Simulation summary

Task: estimate the DFT-r2SCAN result for monoclinic YPt2Ge3 (C2/m).
Answer: energy above the ground-state hull 79 meV atom⁻¹, E_coh per atom 5.23 eV/atom, DOS(EF) 0.26 per eV per atom, bare electronic specific heat coefficient γ 3.60 mJ/(mol K²), crystallographic density Dx 10.56 g/cm3 and formation enthalpy with spin-orbit coupling -0.701 eV/atom

Q: What does DFT-r2SCAN give for monoclinic GaAlSb2 (P2/m)?
A: The lowest Γ-point phonon frequency excluding acoustic modes (imaginary reported as negative) is 39.10 cm^-1, the average linear thermal expansion coefficient at 300 K is 6.104 ppm/K, the mode-averaged Grüneisen parameter at T = 300 K is 0.726, the Cp(300 K) is 93.56 J/(mol K) and the entropy at 298.15 K is 141.96 J/(mol K).

Task: estimate the DFT-r2SCAN result for tetragonal Sc2Ti2CBi2 (I4/mmm).
Answer: energy above the ground-state hull 88 meV atom⁻¹, E_coh per atom 4.95 eV/atom, DOS(EF) 0.56 per eV per atom, bare electronic specific heat coefficient γ 9.24 mJ/(mol K²), crystallographic density Dx 7.35 g/cm3 and formation enthalpy with spin-orbit coupling -0.699 eV/atom

Task: estimate the PBEsol+DMFT result for hexagonal FeCo5 (P-62m).
Answer: electronic specific-heat coefficient γ 70.32 mJ/(mol K²)

Q: What does DFT-r2SCAN give for orthorhombic La8InAl2 (Immm)?
A: The energy above the ground-state hull is 68 meV atom⁻¹, the E_coh per atom is 3.99 eV/atom, the DOS(EF) is 1.02 per eV per atom, the bare electronic specific heat coefficient γ is 26.3 mJ/(mol K²) and the crystallographic density Dx is 6.04 g/cm3.

Task: estimate the DFT-r2SCAN result for rhombohedral Zn3Al9S16 (R3m).
Answer: energy above the ground-state hull 31 meV atom⁻¹, E_coh per atom 4.17 eV/atom, DOS(EF) 0.11 per eV per atom, bare electronic specific heat coefficient γ 7.3 mJ/(mol K²) and crystallographic density Dx 3.14 g/cm3

Task: estimate the PBEsol+DMFT result for L12 PtCo3 ((110)-plane biaxial strain: -0.8%).
Answer: electronic specific-heat coefficient γ 57.48 mJ/(mol K²)

Q: What does DFT-r2SCAN give for tetragonal VPd3Cu2 (P4/mmm)?
A: The energy above the ground-state hull is 30 meV atom⁻¹, the E_coh per atom is 4.31 eV/atom, the DOS(EF) is 0.65 per eV per atom, the bare electronic specific heat coefficient γ is 9.24 mJ/(mol K²) and the crystallographic density Dx is 10.08 g/cm3.

Q: What does DFT-r2SCAN give for monoclinic Mg2IrZn2 (C2/c)?
A: The energy above the ground-state hull is 102 meV atom⁻¹, the E_coh per atom is 2.99 eV/atom, the DOS(EF) is 0.38 per eV per atom, the bare electronic specific heat coefficient γ is 4.50 mJ/(mol K²), the crystallographic density Dx is 7.95 g/cm3 and the formation enthalpy with spin-orbit coupling is -0.284 eV/atom.

Task: estimate the r2SCAN+rVV10 result for monoclinic Sr6Ge2ON (P21/c).
Answer: energy above the ground-state hull 4 meV atom⁻¹, E_coh per atom 3.93 eV/atom, DOS(EF) 0.59 per eV per atom, bare electronic specific heat coefficient γ 13.9 mJ/(mol K²) and crystallographic density Dx 4.47 g/cm3

Q: What does DFT-r2SCAN give for SrAl2P2 (P63/mmc)?
A: The lowest Γ-point phonon frequency excluding acoustic modes (imaginary reported as negative) is 57.23 cm^-1, the average linear thermal expansion coefficient at 300 K is 8.014 ppm/K, the CTE perpendicular to c at 300 K is 7.074 ppm/K, the CTE ∥ c at 300 K is 9.895 ppm/K, the mode-averaged Grüneisen parameter at T = 300 K is 1.041 and the Cp(300 K) is 110.90 J/(mol K).

Task: estimate the DFT-r2SCAN result for cubic Ti3In (Pm-3n).
Answer: lowest Γ-point phonon frequency excluding acoustic modes (imaginary reported as negative) 102.4 cm^-1, average linear thermal expansion coefficient at 300 K 9.793 ppm/K, mode-averaged Grüneisen parameter at T = 300 K 1.509, Cp(300 K) 98.32 J/(mol K) and entropy at 298.15 K 127.60 J/(mol K)

Q: What does DFT-r2SCAN give for Y4RuIn2 (C2/m)?
A: The energy above the ground-state hull is 48 meV atom⁻¹, the E_coh per atom is 4.42 eV/atom, the DOS(EF) is 0.79 per eV per atom, the bare electronic specific heat coefficient γ is 12.95 mJ/(mol K²) and the crystallographic density Dx is 6.06 g/cm3.

Task: estimate the DFT-r2SCAN result for orthorhombic La2Rh2Al (Cmce).
Answer: energy above the ground-state hull 19 meV atom⁻¹, E_coh per atom 5.29 eV/atom, DOS(EF) 0.87 per eV per atom, bare electronic specific heat coefficient γ 10.25 mJ/(mol K²) and crystallographic density Dx 7.58 g/cm3

Q: What does DFT-r2SCAN give for tetragonal LaRh2B2C (I4/mmm)?
A: The energy above the ground-state hull is 0.0 meV atom⁻¹, the E_coh per atom is 6.47 eV/atom, the DOS(EF) is 0.33 per eV per atom, the bare electronic specific heat coefficient γ is 4.62 mJ/(mol K²) and the crystallographic density Dx is 8.08 g/cm3.

Task: estimate the PBEsol+DMFT result for tetragonal Hf3Nb2C3N2 (I4/mmm).
Answer: electronic specific-heat coefficient γ 8.02 mJ/(mol K²)

Q: What does PBEsol+DMFT give for cubic Mo2CoGe (F-43m)?
A: The electronic specific-heat coefficient γ is 18.888 mJ/(mol K²).

Q: What does r2SCAN+rVV10 give for Ba2CaIn2P4 (C2/m)?
A: The constant-volume heat capacity (Cv, 50 K) is 77.4 J/(mol K), the constant-volume heat capacity (Cv, 100 K) is 144.9 J/(mol K), the constant-volume heat capacity (Cv, 200 K) is 196.2 J/(mol K), the constant-volume heat capacity (Cv, 298 K) is 210.6 J/(mol K), the constant-volume heat capacity (Cv, 600 K) is 220.5 J/(mol K) and the constant-volume heat capacity (Cv, 1000 K) is 223.2 J/(mol K).

Task: estimate the DFT-r2SCAN result for Pd8AlGe2 (Immm).
Answer: energy above the ground-state hull 23 meV atom⁻¹, E_coh per atom 4.54 eV/atom, DOS(EF) 0.29 per eV per atom, bare electronic specific heat coefficient γ 7.6 mJ/(mol K²) and crystallographic density Dx 10.31 g/cm3

Q: What does PBEsol+DMFT give for trigonal Ta6PdSn (P3)?
A: The electronic specific-heat coefficient γ is 23.768 mJ/(mol K²).

Task: estimate the PBEsol+DMFT result for fluorite-type cobalt disilicide (CoSi2) (Fm-3m) (sheared by +2.25% between the [110] and [001] axes).
Answer: electronic specific-heat coefficient γ 2.577 mJ/(mol K²)
Experiment gives unstrained CoSi2 (Fm-3m) a Sommerfeld coefficient of 3.69 mJ/(mol K²) (low-temperature specific heat).

Task: estimate the r2SCAN+rVV10 result for amorphous C61H14Si25 (density 2.290 g/cm³) (remark: a learned potential made the glass).
Answer: S_vib(300 K) 1.050 k_B per atom and zero-point vibrational energy (ZPVE) 150 meV atom⁻¹

Task: estimate the r2SCAN+rVV10 result for orthorhombic TcOCl2 (Immm).
Answer: energy above the ground-state hull 76 meV atom⁻¹, E_coh per atom 4.25 eV/atom, DOS(EF) 0.41 per eV per atom, bare electronic specific heat coefficient γ 3.92 mJ/(mol K²) and crystallographic density Dx 4.13 g/cm3

Q: What does PBEsol+DMFT give for hexagonal TaNbIr6 (P-6m2) (SL with (m, n) = (1, 1))?
A: The electronic specific-heat coefficient γ is 6.320 mJ/(mol K²).

Q: What does PBEsol+DMFT give for trigonal TiZrTaSe6 (P3m1) ((0001)-plane biaxial strain: -3%)?
A: The electronic specific-heat coefficient γ is 7.677 mJ/(mol K²).

Task: estimate the PBEsol+DMFT result for Ti2PdN (P63/mmc).
Answer: electronic specific-heat coefficient γ 9.060 mJ/(mol K²)

Q: What does DFT-r2SCAN give for Ag3Sn with 5 of 18 Ag atoms replaced by Zn and 1 of 6 Sn atoms by Al?
A: The relative volume of formation is -3.45 %, the formation energy is 0.0290 eV/atom and the energy above competing phases is 0.050 eV/atom.

Q: What does PBEsol+DMFT give for orthorhombic Ca2IrRhN2 (Pmmm)?
A: The electronic specific-heat coefficient γ is 6.996 mJ/(mol K²).

Q: What does PBEsol+DMFT give for W2Ru3Al3 (Amm2)?
A: The electronic specific-heat coefficient γ is 9.904 mJ/(mol K²).

Q: What does DFT-r2SCAN give for orthorhombic Sc5Zr3 (Pmm2)?
A: The energy above the ground-state hull is 17 meV atom⁻¹, the E_coh per atom is 4.64 eV/atom, the DOS(EF) is 0.94 per eV per atom, the bare electronic specific heat coefficient γ is 17.68 mJ/(mol K²) and the crystallographic density Dx is 4.27 g/cm3.

Q: What does DFT-r2SCAN give for tetragonal Sr5Ga2Sn (I4/mcm)?
A: The energy above the ground-state hull is 8 meV atom⁻¹, the E_coh per atom is 2.77 eV/atom, the DOS(EF) is 0.53 per eV per atom, the bare electronic specific heat coefficient γ is 9.92 mJ/(mol K²), the crystallographic density Dx is 4.03 g/cm3 and the formation enthalpy with spin-orbit coupling is -0.533 eV/atom.

Task: estimate the DFT-r2SCAN result for rhombohedral Sc4Ni2RuIn (R-3m).
Answer: energy above the ground-state hull 72 meV atom⁻¹, E_coh per atom 4.75 eV/atom, DOS(EF) 0.45 per eV per atom, bare electronic specific heat coefficient γ 8.48 mJ/(mol K²) and crystallographic density Dx 6.05 g/cm3